| Crystal | Symmetry | Method | Result |
|---|---|---|---|
| Ba5NiPd3Zn | Cmc2_1, #36 | r²SCAN | formation energy -0.37 eV per atom |
| cubic BAs | F-43m, #216 | HSE06 + spin-orbit coupling | undoped Seebeck coefficient at 900 K -89 μV K⁻¹ |